compound, symmetry, method, DOS at E_F [per eV per atom]
Ni3PtSe8, R-3m, r²SCAN+rVV10, 0.29